First-principles data

r²SCAN predicts that Y2Ni2Ga (space group Immm) has a unit cell volume of 183.5 Å³ and a number of atoms in the cell of 10.

r2SCANh predicts that Hf7Ti(CN2)16 (space group C2) has a unit cell volume of 1774 Å³, a number of atoms in the cell of 112 and a volume per atom of 15.84 Å³.